Simulation summary

Task: estimate the HSE12 result for Hf3Pd4Si4 (Immm).
Answer: unit cell volume 347.5 Å³ and number of formula units Z 2

Task: estimate the PBE result for Mg2CdZn3O6 (P3m1).
Answer: unit cell volume (12 atoms) 126.6 Å³ and volume per atom 10.55 Å³

Task: estimate the PET-OMat-S (machine-learned potential) result for AuAg2In2 (Fmm2).
Answer: unit cell volume 415.0 Å³ and number of formula units Z 4

Task: estimate the r2SCAN+rVV10 result for cadmium iodide (R-3m).
Answer: unit cell volume (hexagonal axes, Z = 3) 325.0 Å³ and volume per atom 36.12 Å³

Q: What does r2SCAN give for Ta3Ru2Al (P4/mmm)?
A: The unit cell volume is 97.40 Å³ and the number of atoms in the cell is 6.

Q: What does r2SCAN give for MoSi (P2_13)?
A: The unit cell volume (8 atoms) is 114.6 Å³ and the volume per atom is 14.33 Å³.

Q: What does PBEsol give for In4Ga2P3As3 (Pmm2)?
A: The unit cell volume is 298.4 Å³, the number of atoms in the cell is 12 and the volume per atom is 24.87 Å³.

Task: estimate the SevenNet-0 (machine-learned potential) result for Al2SSe2 (I4_1md).
Answer: unit cell volume (Z = 4) 557.6 Å³